{"formula": "CdO4Rb2Zn2", "sg": "C2/m", "xc": "DFT-HSE06", "conventional cell volume [Å³]": 294.2, "number of atoms in the cell": 18}
{"formula": "Cs2(NH2)F", "sg": "Cm", "xc": "DFT-r2SCAN", "conventional cell volume [Å³]": 257.5, "number of atoms in the cell": 12}
{"formula": "C5GeSnTi5", "sg": "Cm", "xc": "DFT (LDA)", "conventional cell volume [Å³]": 271.1, "number of formula units Z": 2}
{"formula": "BrO4Y3", "sg": "P4/mmm", "xc": "DFT-r2SCAN", "conventional cell volume [Å³]": 137.8, "number of formula units Z": 1, "volume per atom [Å³]": 17.22}
{"formula": "lithium iridate", "sg": "P21/m", "xc": "DFT-r2SCAN", "conventional cell volume (24 atoms) [Å³]": 213.1}
{"formula": "AgAlCuNi", "sg": "Pmmm", "xc": "DFT-PBEsol", "conventional cell volume [Å³]": 51.91, "number of atoms in the cell": 4}
{"formula": "CsNa2P", "sg": "Fm-3m", "xc": "DFT-HSE06", "conventional cell volume (Z = 4) [Å³]": 434.4, "volume per atom [Å³]": 27.15}
{"formula": "Cd2Ge2K2O7", "sg": "P-31m", "xc": "PBE0", "conventional cell volume (13 atoms) [Å³]": 183.3}